First-principles data

| crystal | symmetry | case | functional | result |
|---|---|---|---|---|
| triclinic C18H13Br3N2O | P-1, No. 2 | - | r²SCAN + SOC | valence-band spin splitting 0.00 meV; valence-band spin-splitting coefficient α 0.00 eV Å; spin splitting of the conduction band 0.00 meV; conduction-band spin-splitting coefficient α 0.00 eV Å |
| orthorhombic Rh2In2Ga | Immm, No. 71 | - | r2SCAN | CIELAB lightness L* 73; a* 5; colour coordinate b* 9; CIELAB chroma 10 |
| monoclinic InNb3Te3 | P2_1/m, No. 11 | - | r²SCAN+rVV10 | E_F-referenced center of mass of the occupied Te 5s partial DOS -11.80 eV; per-atom electron population of the occupied Te(5p) states 4.2; E_F-referenced center of mass of the occupied Te 5p partial DOS -3.41 eV |
| monoclinic RbLiSnSe2 | C2/m, No. 12 | - | r²SCAN+rVV10 | EFG tensor eigenvalue V_zz for Rb -2.07 ×10²¹ V/m²; Rb quadrupolar asymmetry parameter η_Q 0.77; Rb quadrupolar coupling constant C_Q (absolute value) 6.68 MHz; position of the highest-frequency peak in the rubidium NQR spectrum 3.66 MHz; EFG tensor eigenvalue V_zz for Li 0.039 ×10²¹ V/m²; Li quadrupolar asymmetry parameter η_Q 0.29 |
| tetragonal Ba3FeSbO7 | I4mm, No. 107 | V_Ba (q = 0) defect, 2a site (0, 0, 0.37), Ba-rich conditions | r²SCAN+U | total magnetic moment change ΔM 0.0 μB |
| Cs3La2TbS6 | C2/m | - | r²SCAN+rVV10 shifted to the HSE06 gap | n(589 nm, E ⊥ ab) 2.19; refractive index n along [010] at λ = 589 nm 2.28; n (E ∥ a, λ = 589 nm) 2.28 |
| Ni3(O2)4 | R-3 | - | r²SCAN+U | O–O nearest-neighbor distance 1.38 Å; minimum nickel–oxygen bond distance d_min 2.00 Å |
| tetragonal Zr2In5 | P4/mbm, No. 127 | - | r2SCAN | C_abs/V of a small sphere in water (400–700 nm) 13 μm²/μm³; C_abs/V of a small sphere in water (700–1350 nm) 4.5 μm²/μm³ |
| triclinic Sr3LaFe2Ta2O12 | P1, No. 1 | - | r²SCAN+U | average Bader charge of Sr 1.63 e; average Bader charge of La 2.16 e; average Bader charge of Fe 1.73 e; average Bader charge of Ta 2.95 e; average Bader charge of O -1.37 e |
| In2Te | Cmcm | - | HSE06 | lowest zone-center optical phonon frequency (negative if imaginary) 16.92 1/cm |
| HfZrTi2As2 | I4mm | at 10 GPa | TPSS | density of states within about 0.2 eV of the Fermi energy 0.473 states/eV per atom |
| monoclinic Cu2B2SeS3 | C2, No. 5 | Mg_Cu defect | r²SCAN with HSE06 band edges | (+1/-1) charge transition level above the VBM 2.13 eV; (+1/-1) charge transition level below the CBM 0.44 eV |
| B20 PdAl | - | - | MEAM (force field) | lowest zone-center optical phonon frequency (negative if imaginary) 92.69 1/cm |
| hexagonal HfC | P6_3/mmc, No. 194 | - | r2SCAN | V/N 13 Å3/atom |
| monoclinic BaTe2 | C2/c, No. 15 | - | r²SCAN+rVV10 | m_e* 0.15 m_e |
| SrMgAsF | P4/nmm | - | r2SCAN | V/N 21 Å3/atom |